First-principles data

| Formula | Space group | Method | Result |
|---|---|---|---|
| Co<sub>3</sub>B<sub>7</sub>O<sub>13</sub>Br | F222, orthorhombic | r2SCAN+U | distance to the convex hull 9 meV/atom; ρ 4.07 g cm⁻³ |
| BaTm2ZnO5 | Pnma | r2SCAN meta-GGA | max. phonon frequency 626 cm^-1; average phonon wavenumber 281 cm^-1; Debye temp. (from avg. phonon frequency) 538 K; largest phonon band gap 0 cm^-1; zero-point energy 52.2 meV/atom; mass-specific isochoric heat capacity at 298 K 0.303 kJ/(kg K) |
| C<sub>22</sub>H<sub>28</sub>CoN<sub>2</sub>O<sub>10</sub> | P-1, triclinic | r2SCAN+rVV10 | elastic stiffness C45 -1.8 GPa; elastic stiffness C46 -1.5 GPa; elastic stiffness C56 -0.5 GPa |
| In<sub>2</sub>Ti<sub>5</sub>C<sub>3</sub> | R-3m, rhombohedral | r2SCAN with the coupling to phonons | r2SCAN Sommerfeld coefficient 7.39 mJ/(mol K²) |